- RbFeSiO4 (space group P31c, no. 159): r2SCAN+U total magnetic moment 0.00 μB per formula unit
- Bi2O3 (space group R-3): r2SCAN meta-GGA net moment 0.00 μB/formula unit
- CsTlPo (space group P-43m, no. 215): GGA-PBE magnetic moment 0.00 μB per formula unit
- L21 NbCo2Al: r2SCAN+SOC net magnetic moment 2.00 μB per formula unit
- La2Sc2O5 (space group Imma, no. 74): r2SCAN meta-GGA total spin moment 0.00 μB per formula unit
- Cu2SnS4 (space group P-3m1, no. 164): r2SCAN meta-GGA magnetic moment 0.00 μB per formula unit
- HgTi(BO3)2 (space group R-3, no. 148): r2SCAN+D4 total magnetic moment 0.00 μB/formula unit
- VMnFeGa (space group F-43m, no. 216): rVV10 net magnetic moment 0.94 μB/formula unit